Mo2Ag2Cu intermetallic [#107] by DFT-HSE06 -> unit cell volume (Z = 2) 152.5 Å³, volume per atom 15.25 Å³
Sc5AgSe4S4 [Imm2] by DFT-PBEsol -> unit cell volume (28 atoms) 637.4 Å³, volume per atom 22.76 Å³
zirconium chromium aluminum silicide (Zr3CrAl3Si2) [#189] by DFT-PBEsol -> unit cell volume (9 atoms) 149.2 Å³, volume per atom 16.57 Å³
calcium cadmium oxide (Ca3CdO4) [#166] by SevenNet-0 (machine-learned potential) -> cell volume (hexagonal axes) 672.8 Å³, number of formula units Z 6, volume per atom 14.02 Å³
LuSi2NbO8 [#119] by MACE-MPA-0 (machine-learned potential) -> unit-cell volume 268.1 Å³, number of formula units Z 2
Pd5PtSb2 [Pbam] by DFT-r2SCAN -> volume of the unit cell 261.1 Å³, number of formula units Z 2
magnesium iridium vanadium fluoride (Mg8Ir7VF48) [#148] by DFT-r2SCAN -> unit-cell volume (hexagonal axes, 192 atoms) 2388 Å³, volume per atom 12.44 Å³
Al3PAs2 [#119] by MACE-MPA-0 (machine-learned potential) -> unit cell volume 269.2 Å³, number of formula units Z 2
CdHg4Se3Te2 [#8] by DFT-PBEsol -> volume of the unit cell 618.0 Å³, number of formula units Z 2
Pt2Si (diplatinum silicide) [#194] by DFT-PBEsol -> unit cell volume 87.74 Å³, number of formula units Z 2, volume per atom 14.62 Å³
ordered Ge0.25Si0.75 [#187] by DFT-PBEsol -> cell volume 164.7 Å³, number of atoms in the cell 8
hexagonal cadmium telluride by DFT-PBE -> unit cell volume (Z = 2) 144.9 Å³, volume per atom 36.21 Å³
ReWMoO9 [P3m1] by optB88-vdW -> unit cell volume (Z = 1) 166.2 Å³
AlSBr [#156] by r2SCAN+rVV10 -> unit cell volume 74.19 Å³, number of atoms in the cell 3
CdHg3STe3 [#25] by PET-OMAD-S (machine-learned potential) -> unit-cell volume 255.9 Å³, number of formula units Z 1
Ni2AlAs [Pmc21] by MACE-MPA-0 (machine-learned potential) -> unit-cell volume (Z = 2) 109.3 Å³
BiTeI (bismuth telluroiodide) [#156] by DFT (LDA) -> conventional cell volume (3 atoms) 106.5 Å³
CsMn4AsTe3 [C2/m] by r2SCAN+rVV10 -> unit cell volume (Z = 4) 1187 Å³
Y5Ge [Pnma] by DFT-r2SCAN -> unit cell volume (24 atoms) 736.6 Å³, volume per atom 30.69 Å³
silver nickel fluoride (Ag2NiF4) [#55] by DFT-r2SCAN -> unit-cell volume (14 atoms) 179.8 Å³, volume per atom 12.84 Å³
RbLiNa2SeS [#44] by MACE-MPA-0 (machine-learned potential) -> conventional cell volume 654.4 Å³, number of formula units Z 4, volume per atom 27.26 Å³
niobium platinum silicide (NbPt3Si) [#123] by DFT-r2SCAN -> cell volume V (20 atoms) 314.2 Å³, volume per atom 15.71 Å³
C12H8Br2AgN4 [#2] by rVV10 -> unit cell volume (27 atoms) 335.8 Å³, volume per atom 12.44 Å³
MoCo intermetallic [#123] by DFT-HSE06 -> conventional cell volume 24.89 Å³, number of formula units Z 1
Ti4PdCu [P4/mmm] by DFT-r2SCAN -> conventional cell volume (6 atoms) 93.60 Å³, volume per atom 15.60 Å³
sodium strontium platinum oxide (NaSr3PtO6) [#167] by DFT-r2SCAN -> cell volume V (hexagonal axes) 927.3 Å³, number of atoms in the cell 66, volume per atom 14.05 Å³
CaSb2 (calcium diantimonide) [#11] by r2SCAN+rVV10 -> cell volume 172.1 Å³, number of formula units Z 2
CaBe2Sb2 [P-3m1] by DFT-PBEsol -> unit cell volume 108.1 Å³, number of formula units Z 1
CaHfZrIr2 intermetallic [#119] by DFT-PBEsol -> conventional cell volume (Z = 2) 217.0 Å³
CaCoCu2O4 [P4/mmm] by DFT-r2SCAN (remark: doubtful) -> cell volume (8 atoms) 96.78 Å³, volume per atom 12.10 Å³
PbLaY3Ge3O13 [#173] by DFT-r2SCAN -> unit cell volume (Z = 2) 572.5 Å³
AlB3N2P2 [R3m] by DFT-PBE -> cell volume V (hexagonal axes) 242.9 Å³, number of formula units Z 3